Calculated properties

In6AlAs7 (space group I-4m2) was studied in SevenNet-0 (machine-learned potential), where its cell volume V (Z = 2) equals 802.6 Å³ and its volume per atom equals 28.66 Å³.
Within DFT (LDA), ZrRhAl5 (space group P4/mmm) is found to have a cell volume V of 114.0 Å³ and a number of atoms in the cell of 7.